trigonal Ca3Se2S (space group P-3m1)
functional: r2SCAN+rVV10 and r2SCAN
electron polaron coupling constant α: 1.40
electron polaron binding energy Ep: 52 meV
polaron mass for electrons: 0.54 mₑ
hole Fröhlich coupling constant: 1.65
hole polaron stabilization energy: 62 meV
hole effective mass including the polaron correction: 0.91 mₑ

rhombohedral SrBi2O4 (space group R-3m)
functional: r2SCAN+rVV10 and r2SCAN
electron polaron coupling constant α: 3.31
electron polaron binding energy Ep: 169 meV
polaron mass for electrons: 4.0 mₑ

monoclinic Zn2GeSiN4 (space group P2_1)
functional: DFT-r2SCAN
electron polaron coupling constant α: 0.613
electron polaron binding energy Ep: 54 meV
polaron mass for electrons: 0.31 mₑ
⟨ħω_LO⟩: 88 meV

Ca(N2H4)2(BH4)2 (space group C2/m)
functional: r2SCAN+rVV10 and r2SCAN
electron polaron coupling constant α: 3.50
electron polaron binding energy Ep: 159 meV
polaron mass for electrons: 2.2 mₑ
⟨ħω_LO⟩: 43 meV

trigonal CaAl2Ge2O8 (space group P-3)
functional: DFT-r2SCAN
electron polaron coupling constant α: 2.32
electron polaron binding energy Ep: 150 meV
polaron mass for electrons: 0.71 mₑ
hole Fröhlich coupling constant: 10.4
⟨ħω_LO⟩: 63 meV

trigonal Sr2CaTe3 (space group P-3m1)
functional: r2SCAN+rVV10 and r2SCAN
electron polaron coupling constant α: 1.30
electron polaron binding energy Ep: 30 meV
polaron mass for electrons: 0.46 mₑ
hole Fröhlich coupling constant: 1.46
hole polaron stabilization energy: 34 meV
hole effective mass including the polaron correction: 0.70 mₑ